DFT results

Formula	Space group	Method	Splitting of the top two valence bands [eV]
monoclinic Zn2WO4	No. 15	r2SCAN+U	1.31